DFT results

Within DFT-r2SCAN, CaCo₃Si₂ (space group Imma) is found to have a unit cell volume of 325.4 Å³ and a number of atoms in the cell of 24.
Cd₂SiTe₄ (space group I4̄) was studied in DFT-r2SCAN, where its cell volume V (14 atoms) equals 464.8 Å³.
CoRuP2 (space group Pmn21) was studied in DFT-r2SCAN, where its cell volume (8 atoms) equals 100.2 Å³.
Bi₂Hg₃S₂Cl₈ (space group C2/m) was studied in DFT-r2SCAN, where its cell volume equals 820.8 Å³, its number of formula units Z equals 2 and its volume per atom equals 27.36 Å³.
Within DFT-r2SCAN, Ca₂MnO₃ (space group R3m) is found to have a volume of the conventional unit cell (hexagonal axes, 18 atoms) of 247.0 Å³.
Within DFT (LDA), NiAl₂ (space group Fm3̄m) is found to have a volume of the conventional unit cell of 174.5 Å³ and a number of formula units Z of 4.
Pt₂Ga₃ (space group P3̄m1) was studied in DFT-PBE, where its cell volume (5 atoms) equals 85.09 Å³.
Within DFT-PBE, Sr₂ZrHfO₆ (space group Amm2) is found to have a cell volume V of 288.0 Å³ and a number of formula units Z of 2.